Computed values

1. ZnAuRuV (F-43m): MACE-MPA-0 (machine-learned potential) minimum optical phonon frequency ω<sub>min</sub> at the Γ point (imaginary modes negative) 134.2 1/cm
2. BaSrCrTaO6 (F-43m), at 8 GPa: MACE-MPA-0 (machine-learned potential) (remark: not the ground state) minimum optical phonon frequency ω<sub>min</sub> at the Γ point (imaginary modes negative) 12.63 1/cm
3. layered perovskite strontium orthotitanate, +1.5% biaxial strain in (110), no Poisson relaxation: rigid-ion Morse (force field) minimum optical phonon frequency ω<sub>min</sub> at the Γ point (imaginary modes negative) 99.69 1/cm
4. GaCu<sub>2</sub>BS<sub>4</sub> (I-42m): r2SCAN meta-GGA minimum optical phonon frequency ω<sub>min</sub> at the Γ point (imaginary modes negative) 101.2 1/cm
5. Ta2W2Ru (I4/mmm): PET-OMat-S (machine-learned potential) minimum optical phonon frequency ω<sub>min</sub> at the Γ point (imaginary modes negative) 94.95 1/cm
6. SiGe<sub>7</sub> (P-4m2), pressurized to 2 GPa: GFN1-xTB (tight binding) minimum optical phonon frequency ω<sub>min</sub> at the Γ point (imaginary modes negative) 44.25 1/cm
7. PbZn5S4Te2 (Cm): GGA-PBEsol minimum optical phonon frequency ω<sub>min</sub> at the Γ point (imaginary modes negative) 27.23 1/cm
8. UIr2Ge2 (I4/mmm): GGA-PBEsol (remark: not the ground state) minimum optical phonon frequency ω<sub>min</sub> at the Γ point (imaginary modes negative) 91.11 1/cm
9. InGa3P2Sb2 (Amm2), on the lattice of InGa3P2As2: r2SCAN meta-GGA minimum optical phonon frequency ω<sub>min</sub> at the Γ point (imaginary modes negative) 32.14 1/cm
10. VCs<sub>3</sub>O<sub>2</sub>S<sub>2</sub> (Imm2): GGA-PBEsol minimum optical phonon frequency ω<sub>min</sub> at the Γ point (imaginary modes negative) 32.14 1/cm, average high-frequency dielectric constant 3.333, directionally averaged long-wavelength refractive index 1.825
11. CoCuAl2 (P4/mmm): BEEF-vdW minimum optical phonon frequency ω<sub>min</sub> at the Γ point (imaginary modes negative) 150.9 1/cm
12. Pt<sub>2</sub>Rb<sub>3</sub>KH<sub>4</sub> (P-4m2), uniaxial strain ∥ [100]: -2.4%: GGA-PBEsol minimum optical phonon frequency ω<sub>min</sub> at the Γ point (imaginary modes negative) 30.26 1/cm, average high-frequency dielectric constant 3.494, directionally averaged long-wavelength refractive index 1.869